Computed values

[PET-MAD-S 1.6 (machine-learned potential)] Po1 Y1 [P63/mmc, no. 194]: volume of the conventional unit cell (Z = 2) = 126.1 Å³
[r2SCANh] La4N2Te3 [C2/m]: volume of the conventional unit cell = 526.7 Å³, number of formula units Z = 2, volume per atom = 29.26 Å³
[DFT (r2SCAN)] cesium potassium silicide (CsKSi2) [C2/c, no. 15]: unit cell volume = 1177 Å³, number of formula units Z = 8
[EAM (force field)] W3MoFe8 intermetallic [P3m1, no. 156]: volume of the conventional unit cell = 154.5 Å³, number of atoms in the cell = 12
[DFT (r2SCAN)] Ag2 Au2 Ca2 Ge1 Si3 [C2, no. 5]: conventional cell volume = 384.5 Å³, number of formula units Z = 2
[rev-vdW-DF2] YSnSi [Cmcm]: unit cell volume (Z = 4) = 274.3 Å³, volume per atom = 22.86 Å³
[DFT (PBEsol)] Ta3Ti3CN2 [P3m1]: volume of the conventional unit cell = 115.0 Å³, number of formula units Z = 1, volume per atom = 12.78 Å³
[r2SCAN+rVV10] Br5 I1 Zr2 [Amm2, no. 38]: cell volume = 517.4 Å³, number of formula units Z = 2
[MACE-MPA-0 (machine-learned potential)] As1 Ca2 Li2 Sb1 [Pmm2, no. 25]: unit cell volume = 142.5 Å³, number of atoms in the cell = 6, volume per atom = 23.75 Å³
[DFT (PBEsol)] Ag1 Al1 As1 Au1 S4 [P1, no. 1]: cell volume V (8 atoms) = 167.5 Å³, volume per atom = 20.94 Å³
[DFT (PBEsol)] C1 Si3 [P3m1, no. 156]: unit cell volume (4 atoms) = 57.91 Å³, volume per atom = 14.48 Å³
[DFT (r2SCAN)] magnesium zirconium oxide (MgZrO3) [R3c, no. 161]: cell volume (hexagonal axes, Z = 6) = 343.8 Å³, volume per atom = 11.46 Å³
[MACE-MPA-0 (machine-learned potential)] indium gallium phosphide (In2GaP3) [Cm, no. 8]: cell volume = 593.7 Å³, number of atoms in the cell = 24
[MACE-MPA-0 (machine-learned potential)] ytterbium cobalt nickel silicide (Yb2CoNi3Si4) [C222, no. 21]: unit cell volume = 302.0 Å³, number of atoms in the cell = 20
[SevenNet-0 (machine-learned potential)] Mg2La2Ag3AuGa2 [C2]: unit cell volume = 452.6 Å³, number of atoms in the cell = 20
[hybrid DFT (HSE06)] strontium calcium scandium oxide (SrCa2Sc6O12) [P-3, no. 147]: unit cell volume (Z = 1) = 253.7 Å³
[DFT (r2SCAN)] Ge1 In4 S3 [I4/mmm, no. 139]: conventional cell volume = 354.2 Å³, number of formula units Z = 2
[DFT (r2SCAN)] Sr2CuTeO6 [I4/m]: volume of the conventional unit cell (Z = 2) = 251.4 Å³
[DFT (PBEsol)] lead scandium tantalum oxide (Pb2ScTaO6) [P4/mmm, no. 123]: unit cell volume = 133.2 Å³, number of atoms in the cell = 10, volume per atom = 13.32 Å³
[DFT (r2SCAN)] indium gallium aluminum phosphide (InGa3AlP5) [Imm2, no. 44]: volume of the conventional unit cell = 427.0 Å³, number of formula units Z = 2
[DFT (PBEsol)] sodium ytterbium selenide (NaYbSe2) [R-3m, no. 166]: unit cell volume (hexagonal axes, Z = 3) = 289.4 Å³
[r2SCAN+rVV10] cesium calcium hydride (Cs2CaH4) [I4/mmm, no. 139]: unit cell volume (Z = 2) = 318.2 Å³
[DFT (r2SCAN)] NaSbF4 [R-3m]: cell volume V (hexagonal axes, Z = 3) = 252.7 Å³
[PET-OMat-S (machine-learned potential)] MoPt2Cu intermetallic [P4/mmm, no. 123]: unit cell volume = 58.31 Å³, number of formula units Z = 1